Simulation summary

## Tm3Ni6Ga2 (Im-3m)
r2SCAN meta-GGA results
Re ε_r at 633 nm wavelength: -15
optical dielectric constant (imaginary part, 633 nm): 30

## Pd3AuZn4 (P4/mmm)
r2SCAN meta-GGA results
Re ε_r at 633 nm wavelength: -10
optical dielectric constant (imaginary part, 633 nm): 6.4

## Hf2CuC (Cmcm)
r2SCAN meta-GGA results
Re ε_r at 633 nm wavelength: 1.1
optical dielectric constant (imaginary part, 633 nm): 16

## ScMnCo4 (F-43m)
r2SCAN meta-GGA results
Re ε_r at 633 nm wavelength: -8.4
optical dielectric constant (imaginary part, 633 nm): 21

## Y8Sn3AsTe4 (R-3m)
r2SCAN+rVV10 results
Re ε_r at 633 nm wavelength: 6.1
optical dielectric constant (imaginary part, 633 nm): 11

## Sr2PtGa3 (Pmm2)
r2SCAN meta-GGA results
Re ε_r at 633 nm wavelength: -6.1
optical dielectric constant (imaginary part, 633 nm): 12

## PdPtAl2 (Fm-3m)
r2SCAN meta-GGA results
Re ε_r at 633 nm wavelength: -7.2
optical dielectric constant (imaginary part, 633 nm): 2.4

## VCo3Ni4 (I4/mmm)
r2SCAN meta-GGA results
Re ε_r at 633 nm wavelength: -10
optical dielectric constant (imaginary part, 633 nm): 45

## FeCo2 (P4/mmm)
r2SCAN meta-GGA results
Re ε_r at 633 nm wavelength: -1.2
optical dielectric constant (imaginary part, 633 nm): 16

## Pd2InTe3 (P-3m1)
r2SCAN+rVV10 results
Re ε_r at 633 nm wavelength: -11
optical dielectric constant (imaginary part, 633 nm): 25

## CrReO4 (C2/m)
r2SCAN+U results
Re ε_r at 633 nm wavelength: 9.1
optical dielectric constant (imaginary part, 633 nm): 7.9

## Hf3AgN (Cmcm)
r2SCAN meta-GGA results
Re ε_r at 633 nm wavelength: 4.3
optical dielectric constant (imaginary part, 633 nm): 19

## Mg2Ni7Al12 (P-6)
r2SCAN meta-GGA results
Re ε_r at 633 nm wavelength: -3.2
optical dielectric constant (imaginary part, 633 nm): 20

## SrZn2AlSn (I4mm)
r2SCAN meta-GGA results
Re ε_r at 633 nm wavelength: 8.7
optical dielectric constant (imaginary part, 633 nm): 23

## La2Pd6Sb (C2/m)
r2SCAN meta-GGA results
Re ε_r at 633 nm wavelength: 1.3
optical dielectric constant (imaginary part, 633 nm): 16

## Mg4RhPdSi2 (P-6m2)
r2SCAN meta-GGA results
Re ε_r at 633 nm wavelength: 2.4
optical dielectric constant (imaginary part, 633 nm): 19

## Ca3Pt8Ag (R3m)
r2SCAN meta-GGA results
Re ε_r at 633 nm wavelength: -8.8
optical dielectric constant (imaginary part, 633 nm): 19

## Co3Pt (I4/mmm)
r2SCAN meta-GGA results
Re ε_r at 633 nm wavelength: -9.7
optical dielectric constant (imaginary part, 633 nm): 22

## Sc3CuGa2 (P-3m1)
r2SCAN meta-GGA results
Re ε_r at 633 nm wavelength: 2.9
optical dielectric constant (imaginary part, 633 nm): 21

## Nb6CrRh (I4/mmm)
r2SCAN meta-GGA results
Re ε_r at 633 nm wavelength: -12
optical dielectric constant (imaginary part, 633 nm): 27

## Sr3Pt4In4 (Immm)
r2SCAN meta-GGA results
Re ε_r at 633 nm wavelength: -5.2
optical dielectric constant (imaginary part, 633 nm): 14

## Zr2TiNiIr2Al3 (Amm2)
r2SCAN meta-GGA results
Re ε_r at 633 nm wavelength: 3.2
optical dielectric constant (imaginary part, 633 nm): 24

## BaPdCu (P-6m2)
r2SCAN meta-GGA results
Re ε_r at 633 nm wavelength: 4.5
optical dielectric constant (imaginary part, 633 nm): 12

## LuAu3Al7 (R-3c)
r2SCAN meta-GGA results
Re ε_r at 633 nm wavelength: 10
optical dielectric constant (imaginary part, 633 nm): 34

## Ni5AlP (P4/mmm)
r2SCAN meta-GGA results
Re ε_r at 633 nm wavelength: -9.1
optical dielectric constant (imaginary part, 633 nm): 20

## Sc2PtCu2 (Immm)
r2SCAN meta-GGA results
Re ε_r at 633 nm wavelength: -3.6
optical dielectric constant (imaginary part, 633 nm): 16

## Zr2NiAl2 (C2/c)
r2SCAN meta-GGA results
Re ε_r at 633 nm wavelength: 0.64
optical dielectric constant (imaginary part, 633 nm): 15

## Sc6Rh5Pd (Immm)
r2SCAN meta-GGA results
Re ε_r at 633 nm wavelength: -5.5
optical dielectric constant (imaginary part, 633 nm): 11

## PtCu2Al6 (Immm)
r2SCAN meta-GGA results
Re ε_r at 633 nm wavelength: -9.1
optical dielectric constant (imaginary part, 633 nm): 3.9

## Cu5Sb2 (Ibam)
r2SCAN meta-GGA results
Re ε_r at 633 nm wavelength: 1.3
optical dielectric constant (imaginary part, 633 nm): 26

## La2Pd3AuAl4 (P-4m2)
r2SCAN meta-GGA results
Re ε_r at 633 nm wavelength: -9.0
optical dielectric constant (imaginary part, 633 nm): 13

## ScHf2Pt3 (Pmmn)
r2SCAN meta-GGA results
Re ε_r at 633 nm wavelength: -3.0
optical dielectric constant (imaginary part, 633 nm): 11